First-principles data

Formula & Space group & Case & experiment & Functional & Result \\
\hline
SeS & No. 1 & - & - & r2SCAN+rVV10 & isochoric heat capacity (50 K) 18.2 J/(mol K); isochoric heat capacity (100 K) 30.6 J/(mol K); isochoric heat capacity (200 K) 42.0 J/(mol K); isochoric heat capacity (298 K) 45.8 J/(mol K); isochoric heat capacity (600 K) 48.8 J/(mol K); isochoric heat capacity (1000 K) 49.4 J/(mol K) \\
Sc-Sn compound Sc$_{3}$Sn$_{7}$ & No. 65 & - & - & r²SCAN & energy above hull 44 meV/atom; cohesive energy 3.87 eV/atom; states at Fermi level 0.36 per eV per atom; unenhanced Sommerfeld coefficient 8.4 mJ/(mol K²); density 6.76 g/cm³; formation energy with spin-orbit coupling -0.382 eV/atom \\
NiGdGeSi & No. 63 & - & - & r²SCAN & energy above hull 0.0 meV/atom; cohesive energy 5.13 eV/atom; states at Fermi level 0.33 per eV per atom; unenhanced Sommerfeld coefficient 3.12 mJ/(mol K²); density 7.72 g/cm³ \\
IrPd3Sn4 & Pm & - & - & r²SCAN & energy above hull 2 meV/atom; cohesive energy 4.50 eV/atom; states at Fermi level 0.26 per eV per atom; unenhanced Sommerfeld coefficient 4.80 mJ/(mol K²); density 10.64 g/cm³; formation energy with spin-orbit coupling -0.433 eV/atom \\
hafnium vanadium carbide HfV$_{2}$C$_{2}$ & No. 71 & lattice parameters set to TiV$_{2}$C$_{2}$ values & - & PBEsol+DMFT & electronic heat capacity coefficient γ 4.450 mJ/(mol K²) \\
La-Ni-Ga compound La$_{2}$NiGa$_{12}$ & No. 125 & - & - & r²SCAN & energy above hull 2 meV/atom; cohesive energy 3.58 eV/atom; states at Fermi level 0.24 per eV per atom; unenhanced Sommerfeld coefficient 8.5 mJ/(mol K²); density 6.86 g/cm³ \\
Hf$_{4}$PS$_{5}$ & No. 12 & - & - & r²SCAN & energy above hull 32 meV/atom; cohesive energy 6.04 eV/atom; states at Fermi level 0.32 per eV per atom; unenhanced Sommerfeld coefficient 7.5 mJ/(mol K²); density 7.35 g/cm³; formation energy with spin-orbit coupling -1.676 eV/atom \\
lanthanum silicide LaSi$_{2}$ & No. 191 & spin-orbit: if heavy & LaSi2 (ThSi2 type, I41/amd): Sommerfeld coefficient = 6 mJ/(mol K²) (polycrystal) & r2SCAN with the coupling to phonons & Sommerfeld coefficient γ in r2SCAN, with any correction for spin-orbit coupling 10.48 mJ/(mol K²) \\